Calculated properties

DFT (r2SCAN) predicts that NaNbS6 (Cc) has a maximum phonon frequency of 525 1/cm, a highest LO phonon frequency at Γ of 524 1/cm, a centroid of the phonon DOS of 233 1/cm, an equivalent Debye temperature for the first phonon frequency moment of 447 K, a maximum phonon gap width Δω_max of 160 1/cm and a vibrational zero-point energy of 43.4 meV/atom. r2SCAN + spin-orbit coupling gives conduction electrons in thortveitite (scandium pyrosilicate) (C2/m) a Seebeck coefficient at 900 K and a carrier concentration of 1e+18 cm⁻³ of -732 μV/K, a Seebeck coefficient at 900 K and a carrier concentration of 1e+19 cm⁻³ of -534 μV/K, a Seebeck coefficient at 900 K and a carrier concentration of 1e+20 cm⁻³ of -338 μV/K and a Seebeck coefficient at 900 K and a carrier concentration of 1e+21 cm⁻³ of -153 μV/K. hybrid DFT (HSE06) predicts that a neutral Ti-on-Al antisite defect in LaTiAlGe2 (I-4m2) (pure-element reservoirs, 25-atom supercell) (remark: doubtful: it includes the strain energy of another functional's geometry) has an E_form of -0.4 eV. MACE-MPA-0 (machine-learned potential) gives RbInHf2O6 (P4/mmm) (remark: without LO-TO splitting) a highest optical phonon frequency at Γ of 624 1/cm. DFT (PBEsol) gives ordered Zr0.625Ti0.375N (P4/mmm) a D(E) averaged from about 0.4 eV below to about 0.4 eV above EF of 0.372 states/eV per atom, a modulus of rigidity (Hill average) of 173.6 GPa, a VRH Young's modulus of 429.5 GPa, a c11 of 496.9 GPa, a c12 of 212.6 GPa and a c13 of 109.0 GPa. r2SCAN with HSE06 band edges gives Mg on Cu's site in CuAlSeS (I212121) (in the growth that favours it most) a defect formation energy E^f for a mid-gap Fermi level of 0.76 eV. r2SCAN+rVV10 predicts that LaAg2SbSe4 (Imma) has a principal component of the electric field gradient at the lanthanum site of -2.46 ×10²¹ V/m², an electric field gradient asymmetry η at the lanthanum nucleus of 0.48, a magnitude of the La quadrupole coupling constant of 12.3 MHz, a highest NQR transition frequency for La of 2.57 MHz, a principal component of the electric field gradient at the antimony site of -1.70 ×10²¹ V/m² and an electric field gradient asymmetry η at the antimony nucleus of 0.13. DFT (r2SCAN) predicts that PtInSn (P4/mbm) has a G-modulus of 43 GPa and a Young's modulus of 114 GPa. DFT (r2SCAN) predicts that CsSnGaF6 (P1) (-2.4% axial strain in the [001] direction) (remark: doubtful) has a frequency of the lowest Γ-point optical mode (negative values denote imaginary frequencies) of 26.92 1/cm. DFT (r2SCAN) predicts that double perovskite Ba2YOsO6 has a mean phonon frequency ⟨ω⟩ for Ba atoms of 95 1/cm, a mean phonon frequency ⟨ω⟩ for Y atoms of 211 1/cm, a mean phonon frequency ⟨ω⟩ for Os atoms of 200 1/cm and a mean phonon frequency ⟨ω⟩ for O atoms of 390 1/cm. DFT (r2SCAN) predicts that Mn4ZnGa3 (Pmmm) has a logarithmic derivative of the magnetic moment with respect to volume of 0.87 and a hydrostatic bulk modulus of 89.1 GPa. HSE06 + spin-orbit coupling predicts that holes in C16H14K2N6O5 (C2) (remark: The holes are so heavy that they may hop rather than move in bands, which the calculation assumes) has a Seebeck coefficient at 900 K and a carrier concentration of 1e+18 cm⁻³ of 788 μV/K, a Seebeck coefficient at 900 K and a carrier concentration of 1e+19 cm⁻³ of 589 μV/K, a Seebeck coefficient at 900 K and a carrier concentration of 1e+20 cm⁻³ of 391 μV/K and a Seebeck coefficient at 900 K and a carrier concentration of 1e+21 cm⁻³ of 189 μV/K. DFT (r2SCAN) predicts that La3AuZn3 (Imm2) has an atomic volume of 25 Å³ per atom. r2SCAN's bands fitted to HSE06's (with spin-orbit coupling) predicts that Bi2TeS2 (R3m) has an Eg used (HSE06+SOC) of 0.31 eV. hybrid DFT (HSE06) gives a Cl-for-S substitution in 2H-moly disulfide (P63/mmc) a total magnetisation (charge state +1) of 0 Bohr magnetons and a total magnetisation (charge state 0) of 1 Bohr magnetons. r2SCAN+rVV10 gives C22H14Cl2O (Pc) an a-axis electron effective mass of 1.7 mₑ, an electron effective mass me* along the b direction of 22 mₑ and a me* (⊥ ab) of 45 mₑ. SG4 gives HgGaSbTe (R3m) a frequency of the lowest Γ-point optical mode (negative values denote imaginary frequencies) of 25.50 1/cm. r2SCAN+U gives Co2GeO3 (P-1) (at 600 K) an ω at 50% κph accumulation of 51 1/cm and an ω at 90% κph accumulation of 166 1/cm. DFT (PBEsol) gives SiO2 (silicon(IV) oxide) (P6322) a strong-absorption onset (α = 10 μm⁻¹) of 7.710 eV, a 589 nm reflectivity of 4.003 %, a n(589 nm) of 1.500, an absorption index k at 589 nm of 0.000, a n(193 nm) of 1.674 and an absorption index k at 193 nm of 0.003. Experiment gives SiO2 (quartz, P3121) a refractive index of 1.544 (optical frequencies). hybrid DFT (HSE06) gives Pt5ZnTe (P4/mmm) a calculated electronic band gap Eg with SOC included of 0.00 eV. DFT (r2SCAN) gives Ti6IrSe2 (P-62m) a volume-specific absorption cross-section σ_abs/V of a small sphere in H₂O (400–700 nm) of 13 μm²/μm³ and a volume-specific absorption cross-section σ_abs/V of a small sphere in H₂O (700–1350 nm) of 3.7 μm²/μm³. r2SCAN+rVV10 predicts that Ba6N3I2Cl (P-3m1) has a magnitude of the Cl quadrupole coupling constant of 1.58 MHz and a highest NQR transition frequency for Cl of 0.788 MHz. r2SCAN+rVV10 gives the Li2Pt2Sn (2-10) surface (P-1) a WF of 3.4 eV. DFT (r2SCAN) gives SrGe2O3S2 (P21/c) an incompressibility of 43 GPa. DFT (PBEsol) predicts that YScSn (P4/nmm) has a D(E) averaged from about 0.2 eV below to about 0.2 eV above EF of 1.037 states/eV per atom, a modulus of rigidity (Hill average) of 39.52 GPa, a VRH Young's modulus of 99.69 GPa, a c11 of 98.79 GPa, a c12 of 63.58 GPa and a c13 of 36.32 GPa. r2SCAN with HSE06 band edges predicts that Tb on Sr's site in Sr2ZrO4 (Pbam) (remark: further charges may be stable) has a zero-phonon line for hole capture in charge state 0 of 4.61 eV, a reorganisation energy λ for hole capture by a centre of charge 0 of 1.05 eV, a mean phonon energy Eph for capture of a hole by the 0 charge state of 58 meV, a lower bound on the Huang–Rhys factor S for hole capture in charge state 0 of 18.2, a crossing-point barrier for nonradiative multiphonon hole capture by the center in charge state 0 of 3.02 eV and a peak emission energy Eem for hole capture at charge 0 (if radiative) of 3.56 eV. DFT (r2SCAN) gives the InAsO4·H2O (001) surface (P-1) (top layer O, then O and InH) an isotropic part of the surface stress tensor (positive for tension) of 1.1 N/m. DFT (r2SCAN) predicts that ScMg5Rh6 (Cmmm) has a ħω_p (intraband, unscreened) of 6.03 eV, a smallest principal Drude plasma energy ħω_p of 5.79 eV, a lowest plasmon energy ħω_pl of 15.13 eV, a localized surface plasmon resonance quality factor −ε1/ε2 at 633 nm of 0.26, a fraction of incident sunlight absorbed by an opaque specimen of 34 % and a visible light transmission (VLT) through a 10 nm film of 32 %. DFT (r2SCAN) predicts that CuSc5Se8 (F-43m) has a highest polar LO phonon frequency of 308 1/cm. DFT (r2SCAN) predicts that In3GaTe4 (Pmmm) has a length of lattice vector a of 4.363 Å, a b-axis lattice constant of 6.143 Å, a cell length c of 8.704 Å, a theoretical density of 6.582 g cm⁻³, a mean NN distance of 3.063 Å and a shortest Te–X distance (X in the first shell) of 3.059 Å. DFT (r2SCAN) gives MoFeNi2 (I4/mmm) a ħω_p (intraband, unscreened) of 4.15 eV, a smallest principal Drude plasma energy ħω_p of 4.07 eV, a lowest plasmon energy ħω_pl of 15.27 eV, a fraction of incident sunlight absorbed by an opaque specimen of 38 %, a visible light transmission (VLT) through a 10 nm film of 12 % and a spectral width of the hyperbolic regime of 0.00 eV. DFT (r2SCAN) gives ordered Ga0.375Al0.625 (Cmmm) a D(E) averaged from about 0.2 eV below to about 0.2 eV above EF of 0.369 states/eV per atom.